- In2LiPtTi2 in No. 187: LDA theoretical band gap 0.00 eV
- Ba3Be3AsP2H3 in R3: BLYP theoretical smallest direct gap 2.021 eV